DFT results

When a (101)-oriented surface of tetrapotassium decachloro-μ-oxodiruthenate (K4Ru2OCl10) [#139] (a half-occupied layer of K termination above 2 Cl) is calculated with r2SCAN+rVV10, the E_surf is 0.2 J/m^2.
We ran HSE06 on a (10-11)-oriented surface of dizirconium carbide (Zr2C) [#166] (11.3 Å thick film) (remark: doubtful: it includes the strain energy of another functional's geometry) and found that its E_surf is 2.3 J/m^2.
We ran r2SCAN on the (101) Tl3B3S10 surface [#2] (Tl termination above 2 Tl) and found that its E_surf is 0.1 J/m^2.
When the (001) α-molybdenum monoboride surface is calculated with r2SCAN, the E_surf is 2.9 J/m^2.
When the (100) surface of HfO2 [P42/nmc] (ending in HfO2 over HfO2) is calculated with r2SCAN, the E_surf is 1.5 J/m^2.
When the (11-20) MnNi4Ga3 surface [#166] is calculated with r2SCAN, the E_surf is 1.4 J/m^2.
We ran r2SCAN on the (10-12) Bi3Rh3O11 surface [#164] and found that its E_surf is 0.9 J/m^2.
When the (100) surface of LaPtO3 [Pbcm] (ending in LaO2 over O) is calculated with r2SCAN, the E_surf is 0.8 J/m^2.
When the (102) AgMg2GaS4 surface [#121] is calculated with r2SCAN, the E_surf is 0.6 J/m^2.
We ran r2SCAN+rVV10 on the (100) orthorhombic germanium disulphide surface [#43] (a half-occupied layer of Ge termination above S) and found that its E_surf is 0.6 J/m^2.
We ran r2SCAN on the (101) Ca2Mg2In2N surface [#141] (Mg termination above CaN, Mg and In) and found that its E_surf is 0.7 J/m^2.
We ran r2SCAN on the (010) BaCoN3 surface [#12] (BaCoN3 termination above BaCoN3) and found that its E_surf is 0.5 J/m^2.
We ran PET-OMat-S (machine-learned potential) on the (001) Ni3Bi2Te2 surface [#12] (11.5 Å thick film) and found that its E_surf is 0.3 J/m^2.
We ran r2SCAN on the (100) VNiSi surface [#62] (V termination above Ni) and found that its E_surf is 2.7 J/m^2.
When the (100) BaSrPtO3 surface [#12] (12.9 Å thick film) is calculated with MACE-MPA-0 (machine-learned potential), the E_surf is 0.5 J/m^2.
We ran r2SCAN on the (100) Mn2FeRu surface [#123] and found that its E_surf is 2.3 J/m^2.
We ran r2SCAN on the (001) orthorhombic lanthanum scandium oxide surface and found that its E_surf is 1.3 J/m^2.
We ran r2SCAN+rVV10 on a (01-12)-oriented surface of tristrontium tungstate (Sr3WO6) [#148] and found that its E_surf is 1.1 J/m^2.
When the (112) Fe4Pt3Ga surface [#139] is calculated with r2SCAN, the E_surf is 2.0 J/m^2.
When the (10-12) Ti10Ge3As3 surface [#189] is calculated with r2SCAN, the E_surf is 1.6 J/m^2.
We ran r2SCAN on the (001) K2U3O8(IO3)4 surface [#2] and found that its E_surf is 0.3 J/m^2.
When the (100) YPd5Al2 surface [#139] (8.2 Å thick film) is calculated with BEEF-vdW (remark: doubtful: it includes the strain energy of another functional's geometry), the E_surf is 1.5 J/m^2.
When the (100) ZrAuCu surface [#107] (5.1 Å thick film) is calculated with PBEsol, the E_surf is 2.0 J/m^2.
When the (20-21) La2Pd6P3 surface [#189] is calculated with PBEsol, the E_surf is 1.4 J/m^2.